Calculated properties

Calculations on vanadium replacing Zr in Zr2Al2O7 glass (site-averaged, E_F at the VBM, relative to bcc V and ω-Zr) with r2SCAN meta-GGA (remark: the same calculation in HSE06 failed its lab check; a learned potential made the glass) yield an E_f (q = +1) of 2.27 eV, an E_f (q = 0) of 3.84 eV, an E_f (q = -1) of 6.21 eV and an E_f (q = -2) of 9.91 eV.